Calculated properties

Calculations on the Mn-Fe-Co compound Mn2FeCo2 in #139 with phonons alone in PBEsol, with the spins held in order, at 300 K yield an electron-phonon resistivity ρ_e-ph at room temperature of 24.87 μΩ·cm and a phonon-limited electron mean free path at room temperature of 14.0 nm.

Calculations on the vanadium nickel boride V4NiB4 in #12 (spin-orbit: if heavy) with phonons alone in r²SCAN, at 300 K yield an electron-phonon resistivity ρ_e-ph at room temperature of 25.71 μΩ·cm and a conduction-electron mean free path at room temperature calculated with r2SCAN plus any correction for spin-orbit interaction of 5.9 nm.